{"compound": "amorphous Al40O60", "system": "Tl_Al, mean over sites", "method": "HSE06", "remark": "this method missed its lab check; a learned potential made the glass", "E_vert(-2→-1) referenced to the valence band maximum [eV]": 1.24, "vertical CTL (-2 → -1) depth from the CBM [eV]": 4.22}
{"compound": "amorphous Ti33.33O66.67", "system": "Os_Ti, mean over sites", "method": "HSE06", "remark": "this method missed its lab check; a learned potential made the glass; only 3 of 6 sites gave a value", "E_vert(-1→-2) referenced to the valence band maximum [eV]": 4.19, "vertical CTL (-1 → -2) depth from the CBM [eV]": 0.06}